Simulation summary

[r²SCAN with HSE06 band edges] ordered Mg0.75Zn0.25S [P-43m], substitutional thulium on the zinc site (TmZn), in the growth that favours it most (remark: further charges may be stable): formation energy at the VBM for charge state +1 = -1.53 eV, formation energy at the VBM for charge state 0 = 2.07 eV, formation energy at the VBM for charge state -1 = 6.74 eV
[r²SCAN+rVV10 with HSE06 band edges] AsSbSe2Te [R3m], tellurium-site vacancy (VTe), in the growth that favours it most (remark: further charges may be stable): formation energy at the VBM for charge state +2 = 0.71 eV, formation energy at the VBM for charge state 0 = 1.51 eV
[r²SCAN with HSE06 band edges] titanite-type AlCaO5Ta, hydrogen interstitial (H_i), in the growth that favours it most: formation energy at the VBM for charge state +1 = -2.40 eV, formation energy at the VBM for charge state -1 = 6.38 eV
[r²SCAN with HSE06 band edges] Ag2HgSiS4 [Pmn21], Hg on Ag's site, in the growth that favours it most: formation energy at the VBM for charge state +1 = -0.62 eV, formation energy at the VBM for charge state 0 = 1.02 eV, formation energy at the VBM for charge state -1 = 2.66 eV
[r²SCAN with HSE06 band edges] F2NaO2V [P2_1], fluorine-site vacancy (v_F), site 2a at 0.36 0.5 0.24, in the growth that favours it most (remark: further charges may be stable): formation energy at the VBM for charge state +1 = -2.03 eV, formation energy at the VBM for charge state 0 = 0.47 eV
[r²SCAN with HSE06 band edges] ordered CaMgGe0.5Si0.5 [P4mm], calcium-on-magnesium antisite defect (CaMg), in the growth that favours it most: formation energy at the VBM for charge state 0 = 0.66 eV
[r²SCAN with HSE06 band edges] ordered PbZr0.75Ti0.25O3 [P1], zirconium-on-titanium antisite defect (ZrTi), in the growth that favours it most: formation energy at the VBM for charge state 0 = -0.07 eV
[r²SCAN with HSE06 band edges] Cu2O14Sr9Zn4 [C2/m], hydrogen interstitial (H_i), in the growth that favours it most: formation energy at the VBM for charge state +1 = -0.99 eV, formation energy at the VBM for charge state -1 = 3.95 eV